Simulation summary

Compound & Symmetry & Method & Remark & Result \\
\hline
Cs$_2$NaPO$_4$ & P2$_1$/m, monoclinic & r2SCAN & - & total magnetic moment per formula unit 0.00 μB \\
PbVF6 & R-3m & revTPSS & another spin order may be lower & net moment 1.00 μB/formula unit \\
B2 FeCo & Pm-3m & revTPSS & - & total spin moment per formula unit 4.6 μB \\
Cs$_2$KBiBr$_6$ & P$\bar{3}$m1, trigonal & r²SCAN+rVV10 & - & net magnetic moment 0.00 μB per formula unit \\